When C7H8O2S2 in P21/c is calculated with r2SCAN+rVV10, the Bader partial charge averaged over C sites is -0.04 e, the Bader partial charge averaged over H sites is 0.08 e, the Bader partial charge averaged over O sites is -1.35 e and the Bader partial charge averaged over S sites is 1.19 e.

When AgCuYCa in No. 216 is calculated with DFT (r2SCAN), the Bader partial charge averaged over Ca sites is 1.31 e, the Bader partial charge averaged over Y sites is 1.53 e, the Bader partial charge averaged over Cu sites is -1.33 e and the Bader partial charge averaged over Ag sites is -1.51 e.

When GaLaGe in No. 156 is calculated with DFT (r2SCAN), the Bader partial charge averaged over La sites is 1.42 e, the Bader partial charge averaged over Ga sites is -0.40 e and the Bader partial charge averaged over Ge sites is -1.02 e.

We ran DFT (r2SCAN) on RuCoBaGe2 in No. 119 and found that its Bader partial charge averaged over Ba sites is 1.28 e, its Bader partial charge averaged over Co sites is -0.12 e, its Bader partial charge averaged over Ru sites is -0.52 e and its Bader partial charge averaged over Ge sites is -0.32 e.

We ran DFT (r2SCAN) on parkerite-type Bi2Ni3Se2 and found that its Bader partial charge averaged over Ni sites is 0.06 e, its Bader partial charge averaged over Bi sites is 0.43 e and its Bader partial charge averaged over Se sites is -0.53 e.

When Mg3Co7B2 in R-3m is calculated with DFT (r2SCAN), the Bader partial charge averaged over Mg sites is 1.60 e, the Bader partial charge averaged over Co sites is -0.53 e and the Bader partial charge averaged over B sites is -0.55 e.

We ran DFT (r2SCAN) on Y2FeNi3P4 in P-4m2 and found that its Bader partial charge averaged over Y sites is 1.76 e, its Bader partial charge averaged over Fe sites is 0.26 e, its Bader partial charge averaged over Ni sites is -0.16 e and its Bader partial charge averaged over P sites is -0.82 e.

We ran r2SCAN+rVV10 on Y3BiSe6 in P21/m and found that its Bader partial charge averaged over Y sites is 1.96 e, its Bader partial charge averaged over Bi sites is 1.22 e and its Bader partial charge averaged over Se sites is -1.19 e.

We ran DFT (r2SCAN) on NiLaGe in No. 109 and found that its Bader partial charge averaged over La sites is 1.51 e, its Bader partial charge averaged over Ni sites is -0.60 e and its Bader partial charge averaged over Ge sites is -0.91 e.

When NpInY2O8 in No. 65 is calculated with DFT (r2SCAN), the Bader partial charge averaged over Y sites is 2.28 e, the Bader partial charge averaged over In sites is 1.98 e, the Bader partial charge averaged over Np sites is 2.96 e and the Bader partial charge averaged over O sites is -1.19 e.

When Ga2Rh3Ba in No. 191 is calculated with DFT (r2SCAN), the Bader partial charge averaged over Ba sites is 1.24 e, the Bader partial charge averaged over Rh sites is -0.66 e and the Bader partial charge averaged over Ga sites is 0.37 e.

We ran r2SCAN+rVV10 on C2H8CuMoN2O4 in No. 14 and found that its Bader partial charge averaged over N sites is -1.13 e, its Bader partial charge averaged over H sites is 0.24 e, its Bader partial charge averaged over Cu sites is 1.19 e, its Bader partial charge averaged over Mo sites is 2.68 e, its Bader partial charge averaged over C sites is 0.34 e and its Bader partial charge averaged over O sites is -1.05 e.

When AlInS3 in No. 36 is calculated with r2SCAN+rVV10, the Bader partial charge averaged over In sites is 1.47 e, the Bader partial charge averaged over Al sites is 2.34 e and the Bader partial charge averaged over S sites is -1.27 e.

When K3Al2Sb3 in Cmcm is calculated with r2SCAN+rVV10, the Bader partial charge averaged over K sites is 0.77 e, the Bader partial charge averaged over Al sites is 1.61 e and the Bader partial charge averaged over Sb sites is -1.84 e.

When Sn2InCs2Br7 in No. 139 is calculated with r2SCAN+rVV10, the Bader partial charge averaged over Cs sites is 0.87 e, the Bader partial charge averaged over In sites is 0.83 e, the Bader partial charge averaged over Sn sites is 1.17 e and the Bader partial charge averaged over Br sites is -0.70 e.

We ran r2SCAN+rVV10 on AlAgTeS in No. 24 and found that its Bader partial charge averaged over Ag sites is 0.31 e, its Bader partial charge averaged over Al sites is 2.20 e, its Bader partial charge averaged over Te sites is -1.10 e and its Bader partial charge averaged over S sites is -1.41 e.